DFT results

| compound | symmetry | system | functional | remark | result | measured |
|---|---|---|---|---|---|---|
| monoclinic Bi2O3 | - | - | GW (G₀W₀@HSE06) | - | calculated band gap 3.48 eV | band gap 2.8 eV (α, monoclinic) |
| monoclinic Cr5Se8 | C2/m, #12 | (100) surface plane, top layer Se, then Cr | DFT-r2SCAN | - | work function 5.71 eV | - |
| cubic Co6SbY12 | Im-3, #204 | - | DFT-r2SCAN | - | states at the Fermi level 0.52 per eV per atom | - |
| monoclinic InSbSc2Te6 | Cm, #8 | - | r2SCAN+D3(BJ) | - | calculated smallest direct gap 1.012 eV | - |
| orthorhombic InNi2Zr | Pmma, #51 | - | DFT-r2SCAN | - | mean Bader charge (Ni) -0.58 e; mean Bader charge (Zr) 1.50 e; mean Bader charge (In) -0.34 e | - |
| KTaO3 (110) with an In (101) overlayer | - | - | r2SCAN+rVV10 | this method failed a lab check: a work of adhesion's change between two substrates | work of separation 0.51 J/m²; work of adhesion (at most twice the metal's surface energy) 0.51 J/m²; contact angle 91 degrees | - |
| hexagonal BLiPt3 | P-62m, #189 | - | DFT-r2SCAN | - | bulk modulus 195 GPa | - |
| hexagonal BiInO2 | P63/mmc, #194 | - | r2SCAN+D3(BJ) | - | density of states within about 0.2 eV of the Fermi level 0.129 states/eV per atom | - |
| hexagonal Al12Ca2Pd7 | P-6, #174 | - | DFT-r2SCAN | - | interband ε2 (3 eV) 14; interband ε2 (5 eV) 5.9 | - |
| hexagonal InPd3Sn2 | P-6m2, #187 | - | DFT (LDA) | - | density of states within about 0.2 eV of the Fermi level 0.508 states/eV per atom | - |
| triclinic AlAsIn3N2P | P1, #1 | - | DFT-r2SCAN | - | highest zone-centre vibration of the computed cell 648.6 cm⁻¹; energy of mixing from In4N2PAs and Al4N2PAs in the I-4 structure -7.182 meV/atom | - |
| Pd3Ta deposited on ZrO2 | - | - | DFT-r2SCAN | a learned potential made the glass | work function of the parted electrode 4.50 eV; unrelaxed work of separation 1.74 J/m² | - |
| orthorhombic GaLiO4Si | Pna21, #33 | (210) surface plane, top layer O, then GaO | DFT-r2SCAN | - | outer atoms move out from slab middle (O) -0.20 Å | - |
| monoclinic BaLiO3Pr | P21/m, #11 | - | DFT-HSE06 | 4f levels left out | calculated band gap 4.06 eV | - |
| orthorhombic AgAlGaZr | Pmmm, #47 | - | DFT-r2SCAN | - | elastic constant (C11) 177 GPa; elastic constant (C12) 86.5 GPa; elastic constant (C13) 73.0 GPa; elastic constant (C22) 177 GPa; elastic constant (C23) 86.8 GPa; elastic constant (C33) 173 GPa | - |
| monoclinic CrFeV4 | C2/m, #12 | - | DFT-r2SCAN | - | formation energy -0.06 eV per atom | - |
| cubic ordered Sc0.25Al0.75N | P-43m, #215 | - | DFT-HSE06 | - | volume 11.3 Å³ per atom | - |
| hexagonal BaGa4Pt6 | P-6m2, #187 | - | DFT-r2SCAN | - | interband ε2 (3 eV) 13; interband ε2 (5 eV) 6.9 | - |
| hexagonal Br9Cr2Cs3 | P63/mmc, #194 | (10-10) surface plane, top layer a half layer of Cs, then Br, from the bulk band edges | r2SCAN+U+rVV10 | - | surface ionization energy 6.05 eV | - |
| tetragonal AlCaY2 | P4/mmm, #123 | - | DFT-r2SCAN | - | states at the Fermi level 0.72 per eV per atom | - |
| MoSi2-type Ti2Zn | - | (001) surface plane | DFT-r2SCAN | - | surface energy 1.79 J/m² | - |
| monoclinic P2Sr | P21/c, #14 | (010) surface plane | r2SCAN+rVV10 | - | surface energy 0.72 J/m² | - |
| orthorhombic CaRh3Sn6 | Cmcm, #63 | - | DFT-r2SCAN | - | resistivity times mean free path along worst axis 90.6 ×10⁻¹⁶ Ω m² | - |
| CuInSe2 (101) [I-42d]/CuAlSe2 (101) [I-42d] interface, lattice match 3 | - | - | r2SCAN+rVV10 with dielectric-dependent hybrid r2SCAN band edges | this method missed its lab check | valence offset (film less substrate) 0.23 eV; conduction offset (film less substrate) -1.56 eV | - |
| orthorhombic BCa2Co2Si | Immm, #71 | -3% biaxial strain in the (100) plane | HISS | - | lowest optical phonon at the zone centre (negative if imaginary) 110.6 cm⁻¹ | - |
| monoclinic Ba2Cu4Se6U | P21/c, #14 | - | DFT-r2SCAN | - | field gradient Vzz (Ba) -6.35 ×10²¹ V/m²; field gradient's asymmetry (Ba) 0.49; quadrupole coupling size (Ba) 36.2 MHz; highest NQR line (Ba) 18.8 MHz | - |
| orthorhombic Ga2LaMgPd | Imm2, #44 | - | DFT-r2SCAN | - | volume 20.9 Å³ per atom | - |
| orthorhombic Ca4O13STa4 | Pmma, #51 | far pair | sX-LDA | - | calculated widest gap near the Fermi level 1.856 eV; calculated gap between filled and empty levels 1.856 eV | - |
| monoclinic O4PdSc2 | P2/c, #13 | - | DFT-r2SCAN | - | magnetic moment 0.00 μB per atom | - |
| cubic AuCu4Y | F-43m, #216 | - | DFT-r2SCAN | - | reflectance (450 nm) 54 %; reflectance (550 nm) 53 %; reflectance (633 nm) 41 %; reflectance (650 nm) 40 % | - |
| tetragonal CFe6Ga2 | P4/mmm, #123 | - | DFT-r2SCAN | - | volume 11.6 Å³ per atom | - |
| ZnGeAs2 | P-4m2 | at 600 K | DFT-r2SCAN | - | lattice thermal conductivity within one 100 nm grain (a) 6.8 W/(m K); lattice thermal conductivity within one 100 nm grain (b) 6.8 W/(m K); lattice thermal conductivity within one 100 nm grain (c) 5.2 W/(m K) | - |